## rock-salt SnP (space group Fm-3m)
HSE06 results
unit cell volume: 169.2 Å³
number of formula units Z: 4

## LaRh2Al3 (space group P6/mmm)
r2SCAN results
unit cell volume (Z = 1): 108.3 Å³

## C14H4S12 (space group P21)
HSE06+D3 results
unit cell volume: 1005 Å³
number of atoms in the cell: 60

## HfZr2Fe5Co (space group P-3m1)
r2SCAN results
unit cell volume (Z = 2): 263.9 Å³

## SrPd3B (space group Pm-3m)
r2SCAN results
unit cell volume (5 atoms): 82.80 Å³
volume per atom: 16.56 Å³

## MgMn3(P2O7)2 (space group P21/c)
r2SCAN+U results
unit cell volume: 496.3 Å³
number of formula units Z: 2

## Rb2V4O9 (space group C2/m)
r2SCAN results
unit cell volume: 495.6 Å³
number of formula units Z: 2

## ScZn2 (space group I41/amd)
PET-OMat-S (machine-learned potential) results
unit cell volume: 415.1 Å³
number of atoms in the cell: 24

## Li5Cu2C12 (space group P-3m1)
PBE results
unit cell volume: 204.4 Å³
number of formula units Z: 1

## Sn4SSe2Te (space group Pmm2)
PBEsol results
unit cell volume: 214.7 Å³
number of formula units Z: 1

## NiNbGe2 (space group P4/nmm)
r2SCAN results
unit cell volume (8 atoms): 118.6 Å³

## NiPb3P4 (space group I-42m)
PBEsol results
unit cell volume (Z = 2): 397.8 Å³
volume per atom: 24.86 Å³

## KLi2F3 (space group Immm)
MS1 results
unit cell volume: 138.8 Å³
number of formula units Z: 2

## GaAl4P5 (space group Cm)
PBEsol results
unit cell volume: 408.0 Å³
number of formula units Z: 2

## AcBO3 (space group P63mc)
r2SCAN results
unit cell volume: 133.6 Å³
number of atoms in the cell: 10

## Sr3Al2O6 (space group I4/mmm)
PBEsol results
unit cell volume: 280.6 Å³
number of atoms in the cell: 22

## LiCa2RhH5 (space group P4/mmm)
r2SCAN results
unit cell volume: 96.21 Å³
number of atoms in the cell: 9

## NbCo3P2 (space group Ama2)
r2SCAN+rVV10 results
unit cell volume (144 atoms): 1678 Å³

## TaReAl10 (space group P312)
PET-OMat-S (machine-learned potential) results
unit cell volume (12 atoms): 186.9 Å³

## C10H10F6ClN2P (space group C2/m)
rVV10 results
unit cell volume: 685.0 Å³
number of atoms in the cell: 60

## BaVF6 (space group R-3m)
PBEsol results
unit cell volume (hexagonal axes, Z = 3): 332.7 Å³

## SrZrGe2O7 (space group C2)
r2SCAN results
unit cell volume: 306.7 Å³
number of atoms in the cell: 22
volume per atom: 13.94 Å³

## Cd3HgSe4 (space group Cm)
PBEsol results
unit cell volume: 452.9 Å³
number of formula units Z: 2

## Au3O2 (space group R-3m)
r2SCAN results
unit cell volume (hexagonal axes): 247.6 Å³
number of atoms in the cell: 15